Ti2Si (Cmcm)
functional: PBEsol
density of states within about 0.2 eV of the Fermi level: 0.939 states/eV per atom

Pt2Cu (No. 15)
functional: rev-vdW-DF2
density of states within about 0.2 eV of the Fermi level: 1.149 states/eV per atom

HfNi4Cd (F-43m)
functional: r2SCAN
density of states within about 0.2 eV of the Fermi level: 0.678 states/eV per atom
shear modulus (Hill average): 83.81 GPa
Young's modulus (Hill average): 218.6 GPa
elastic constant C11: 276.4 GPa
elastic constant C12: 140.5 GPa
elastic constant C44: 96.43 GPa

YSn (No. 63)
functional: LDA
density of states within about 0.2 eV of the Fermi level: 0.578 states/eV per atom
mean Fermi velocity: 4.376 10⁵ m/s